DFT (PBEsol) gives Pb3Ge5Se2Te6 [#8] a unit cell volume of 884.3 Å³ and a number of atoms in the cell of 32. r2SCAN meta-GGA predicts that potassium actinium uranium oxide (K3AcU2O9) [#164] has a unit cell volume of 259.6 Å³ and a number of atoms in the cell of 15. PW91 predicts that aluminum indium oxide (AlInO3) [#161] has a unit cell volume (hexagonal axes) of 316.9 Å³, a number of formula units Z of 6 and a volume per atom of 10.56 Å³. r2SCAN meta-GGA predicts that intermetallic SrMn4Bi5 [#187] has a unit cell volume (Z = 1) of 269.0 Å³ and a volume per atom of 26.90 Å³. DFT (PBEsol) gives CaLa4Zn5 [P4/mmm] a unit cell volume (10 atoms) of 249.3 Å³. r2SCAN meta-GGA predicts that SrLaLiSTe2 [Cmcm] has a unit cell volume (24 atoms) of 711.1 Å³. SOGGA gives intermetallic Zr4Ta4HgAu3 [#107] a unit cell volume of 450.2 Å³, a number of atoms in the cell of 24 and a volume per atom of 18.76 Å³. r2SCAN+rVV10 gives rhenium hexachloride (ReCl6) [#148] a unit cell volume (hexagonal axes, 21 atoms) of 494.6 Å³. r2SCAN meta-GGA predicts that hafnium tantalum nitride (HfTa3N6) [#11] has a unit cell volume (Z = 2) of 217.6 Å³. r2SCAN meta-GGA predicts that ZnHg8S3Te6 [#157] has a unit cell volume (18 atoms) of 567.3 Å³. r2SCAN meta-GGA gives intermetallic YAg2Ga2 [#129] a unit cell volume (10 atoms) of 196.7 Å³. PBE+U gives Li5Fe2Mn5O12 [C2] a unit cell volume (48 atoms) of 465.1 Å³. rVV10 gives TiWS2Se2 [#8] a unit cell volume (12 atoms) of 244.8 Å³. r2SCAN+rVV10 gives LuBiO2Cl2 [P4mm] a unit cell volume of 102.1 Å³ and a number of formula units Z of 1. MACE-MPA-0 (machine-learned potential) predicts that intermetallic Ti3Ru2In3 [#189] has a unit cell volume of 140.7 Å³ and a number of formula units Z of 1. DFT (PBE) predicts that ordered Ga0.5Al1.5O3 [#148] has a unit cell volume (hexagonal axes, 30 atoms) of 287.7 Å³.